Calculated properties

Q: What does harmonic phonons (r²SCAN+U, with PBEsol+U's Born charges) give for La2 Mn1 O4 (space group P42/ncm, #138) (element: O)?
A: The ratio of the lowest phonon gap's upper edge to its lower (1 if there is no gap) by r2SCAN+U is 1, the zero-point energy by r2SCAN+U is 46.2 meV per atom, the vibrational entropy at 298 K by r2SCAN+U is 192.5 J/(mol K), the harmonic heat capacity at 298 K by r2SCAN+U is 151.2 J/(mol K), the mean frequency of O's phonons by r2SCAN+U is 320 cm⁻¹ and the mean force constant of O by r2SCAN+U is 118 N/m.